First-principles data

Compound & Symmetry & Case & Functional & Remark & Result & observed \\
\hline
Cs2Pt(NO3)5 & P3221 & - & r2SCAN & - & Pt local moment 0.50 μ_B & - \\
Sc3Ir4Al & Pmmm, No. 47 & - & r2SCAN & - & density of states at the Fermi level 0.089 per eV per atom & - \\
RbPmF4 & Pnma & - & r2SCAN & 4f levels left out & formation energy relative to the convex hull 0.0 meV/atom; crystallographic density Dx 5.38 g/cm³ & - \\
Ba2Cd & I4/mmm, No. 139 & - & r²SCAN+rVV10 & - & average net Bader charge per Ba atom 0.77 e; average net Bader charge per Cd atom -1.55 e & - \\
NbVMo6 & Amm2, No. 38 & - & r2SCAN & - & average net Bader charge per Nb atom 0.63 e; average net Bader charge per V atom 0.73 e; average net Bader charge per Mo atom -0.23 e & - \\
Ag2CdSnSe2S2 & Fmm2 & Cd vacancy, in the growth that favours it most & r²SCAN+rVV10 with HSE06 band edges & - & defect formation energy at mid-gap 1.45 eV & - \\
Rh3InBi2 & P-6m2, No. 187 & - & rev-vdW-DF2 & - & E_form -0.13 eV per atom & - \\
Bi3S5 & P-1, No. 2 & - & r²SCAN+rVV10 & - & crystallographic density Dx 6.52 g/cm³; energy above the convex hull of competing phases 14 meV/atom; cohesive energy (E_coh) 3.29 eV per atom & - \\
IrSbSe & Pca21, No. 29 & - & r2SCAN & - & formation energy relative to the convex hull 0.0 meV/atom; cohesive energy (E_coh) 4.61 eV per atom; crystallographic density Dx 10.8 g/cm³; SOC-corrected formation energy -0.533 eV per atom & IrSbSe (pyrite type, P213): density 11.04 g/cm³ (298 K, ordered, X-ray density) \\
chalcopyrite CuAlS2 & I-42d, No. 122 & - & r2SCAN & - & wavenumber of the highest-lying longitudinal polar phonon 492 cm^-1 & - \\
Bi5Ir2O12(001) surface & C2/m, No. 12 & Bi termination above 2 O and, on the other side, BiO2 termination above 2 O & r2SCAN & - & average surface energy of the two slab faces 0.37 J m⁻²; half the trace of the mean surface stress tensor (tensile positive) 0.1 N/m & - \\
tetragonal CaTiO3 & - & -1.5% uniaxial strain parallel to [110] & PBEsol & without LO-TO splitting & ω_max(Γ) 835 cm^-1 & - \\